First-principles data

Q: What does r²SCAN give for tetragonal LaSc4Ag5 (P4/mmm) (remark: metallic, and in good metals electrons carry most of the heat)?
A: The B/G is 2.59, the longitudinal sound velocity vL is 4.25 km/s, the shear-wave speed cs is 2.15 km/s, the average speed of sound is 2.41 km/s, the Debye temperature TD is 259 K and the κL,min is 0.62 W/mK.

Q: What does r²SCAN give for hexagonal CaRh6GeAs3 (P-6m2) (remark: metallic, and in good metals electrons carry most of the heat)?
A: The B/G is 2.61, the longitudinal sound velocity vL is 5.49 km/s, the shear-wave speed cs is 2.77 km/s, the average speed of sound is 3.10 km/s, the Debye temperature TD is 371 K and the κL,min is 0.99 W/mK.

Task: estimate the r²SCAN result for trigonal Hf2N2Te (P-3m1) (remark: metallic, and in good metals electrons carry most of the heat).
Answer: B/G 1.93, longitudinal sound velocity vL 4.94 km/s, shear-wave speed cs 2.73 km/s, average speed of sound 3.05 km/s, Debye temperature TD 357 K and κL,min 0.90 W/mK

Task: estimate the r²SCAN result for monoclinic Sr2Co2P2N (C2/m) (remark: metallic, and in good metals electrons carry most of the heat).
Answer: B/G 1.51, longitudinal sound velocity vL 5.34 km/s, shear-wave speed cs 3.16 km/s, average speed of sound 3.50 km/s, Debye temperature TD 402 K and κL,min 0.97 W/mK

Task: estimate the r²SCAN result for monoclinic Ti2CuGa3 (Cm) (remark: metallic, and in good metals electrons carry most of the heat).
Answer: B/G 1.67, longitudinal sound velocity vL 5.80 km/s, shear-wave speed cs 3.35 km/s, average speed of sound 3.72 km/s, Debye temperature TD 450 K and κL,min 1.2 W/mK

Task: estimate the r²SCAN result for tetragonal Hf2VRh (P4/mmm) (remark: metallic, and in good metals electrons carry most of the heat).
Answer: B/G 2.80, longitudinal sound velocity vL 4.21 km/s, shear-wave speed cs 2.07 km/s, average speed of sound 2.32 km/s, Debye temperature TD 265 K and κL,min 0.68 W/mK

Q: What does r²SCAN give for orthorhombic ScZr2Ru2 (Cmcm) (remark: metallic, and in good metals electrons carry most of the heat)?
A: The B/G is 1.94, the longitudinal sound velocity vL is 5.53 km/s, the shear-wave speed cs is 3.05 km/s, the average speed of sound is 3.40 km/s, the Debye temperature TD is 385 K and the κL,min is 0.93 W/mK.

Task: estimate the r²SCAN result for NdCu3Ru4O12 (Im-3) (remark: metallic, and in good metals electrons carry most of the heat).
Answer: B/G 2.59, longitudinal sound velocity vL 6.94 km/s, shear-wave speed cs 3.50 km/s, average speed of sound 3.93 km/s, Debye temperature TD 536 K and κL,min 1.6 W/mK

Q: What does r2SCAN+rVV10 give for orthorhombic Ca3As4 (Fdd2)?
A: The B/G is 1.61, the longitudinal sound velocity vL is 4.68 km/s, the shear-wave speed cs is 2.73 km/s, the average speed of sound is 3.03 km/s, the Debye temperature TD is 310 K and the κL,min is 0.67 W/mK.

Q: What does r²SCAN give for hexagonal WCrIr6 (P-6m2) (remark: metallic, and in good metals electrons carry most of the heat)?
A: The B/G is 1.82, the longitudinal sound velocity vL is 5.41 km/s, the shear-wave speed cs is 3.05 km/s, the average speed of sound is 3.39 km/s, the Debye temperature TD is 418 K and the κL,min is 1.1 W/mK.

Q: What does r2SCAN+rVV10 give for tetragonal Tl6SBr4 (P4/mnc)?
A: The B/G is 1.76, the longitudinal sound velocity vL is 2.16 km/s, the shear-wave speed cs is 1.23 km/s, the average speed of sound is 1.37 km/s, the Debye temperature TD is 129 K and the κL,min is 0.26 W/mK.

Task: estimate the r²SCAN result for hexagonal Mn4GeC2As (P-6m2) (remark: metallic, and in good metals electrons carry most of the heat).
Answer: B/G 2.02, longitudinal sound velocity vL 6.00 km/s, shear-wave speed cs 3.27 km/s, average speed of sound 3.65 km/s, Debye temperature TD 482 K and κL,min 1.4 W/mK

Q: What does r2SCAN+U give for LiMoP2O7 (P21)?
A: The B/G is 1.61, the longitudinal sound velocity vL is 6.09 km/s, the shear-wave speed cs is 3.55 km/s, the average speed of sound is 3.93 km/s, the Debye temperature TD is 503 K and the κL,min is 1.4 W/mK.

Task: estimate the r²SCAN result for orthorhombic Co3Ni5 (Pmm2) (remark: metallic, and in good metals electrons carry most of the heat).
Answer: B/G 2.59, longitudinal sound velocity vL 6.05 km/s, shear-wave speed cs 3.05 km/s, average speed of sound 3.42 km/s, Debye temperature TD 464 K and κL,min 1.4 W/mK

Task: estimate the r2SCAN+U+rVV10 result for tetragonal Rb2MnCl5 (I4mm).
Answer: B/G 2.37, longitudinal sound velocity vL 3.02 km/s, shear-wave speed cs 1.57 km/s, average speed of sound 1.76 km/s, Debye temperature TD 169 K and κL,min 0.36 W/mK

Q: What does r²SCAN give for cubic Rh6In2N (Fm-3m) (remark: metallic, and in good metals electrons carry most of the heat)?
A: The B/G is 2.55, the longitudinal sound velocity vL is 5.49 km/s, the shear-wave speed cs is 2.79 km/s, the average speed of sound is 3.12 km/s, the Debye temperature TD is 384 K and the κL,min is 1.1 W/mK.